First-principles data

Formula  Space group  System  Method  Result  observed
monazite-type lead(II) chromate  -  -  DFT-r2SCAN  electronic contribution to the dielectric constant from r2SCAN 4.85  -
Mo3Rh2Pt  P-6m2  on the lattice of Mo3Rh2Ni  DFT-r2SCAN  calculated bandgap energy 0.00 eV  -
InAlGa3Sb5  Cm  -  evGW0@r²SCAN  calculated bandgap energy 1.00 eV  -
wurtzite gallium mononitride  -  -  Boltzmann equation in r²SCAN  max/min LTC anisotropy at room temperature (DFT-r2SCAN + BTE) 1.01; r2SCAN BTE phonon thermal conductivity κ_ph in the direction of poorest heat conduction at room temperature 229.96 W/(m·K); mean phonon Γ/ω (r2SCAN, 300 K) 0.2 %; mean κ_lat at room temperature obtained by solving the phonon Boltzmann equation with r2SCAN force constants 230.54 W/(m·K)  thermal conductivity = 2 W/(cm K), or 200 W/(m K) (wurtzite)
Cu6TaNbSe8  F-43m  Cu on Nb's site  r²SCAN with HSE06 band edges  unpaired electron count at charge +1 1; unpaired electron count at charge -1 3; unpaired electron count at charge -2 2  -
C13H14N2O4  P21  -  r²SCAN+rVV10  elastic constant C44 4.8 GPa; elastic constant C55 6.7 GPa; elastic constant C66 4.8 GPa; elastic constant C15 6.5 GPa; elastic constant C25 -1.3 GPa; elastic constant C35 0.4 GPa  -
magnesium bismuth iodide (Mg3BiI3)  Pm  -  DFT-r2SCAN  lowest q = 0 optical phonon frequency ν_opt (minus sign if imaginary) 24.43 1/cm  -
barium triselenide  P-421m  electron transport  r²SCAN with spin–orbit coupling  peak τ-scaled power factor σS²/τ at room temperature under the constraint abs(S) ≥ 100 μV K⁻¹ 6.2 ×10¹⁰ W/(m K² s)  -